1. BaScSn in I4/mmm: r2SCAN+rVV10 ρ_calc 4.91 g/cm³, formation energy with respect to competing phases 50 meV atom⁻¹, crystal binding energy relative to isolated atoms 4.00 eV per atom, DOS(EF) 0.10 per eV per atom
2. SmZn2Ga2 in I4/mmm: r2SCAN ρ_calc 7.60 g/cm³, formation energy with respect to competing phases -41 meV atom⁻¹, DOS(EF) 0.25 per eV per atom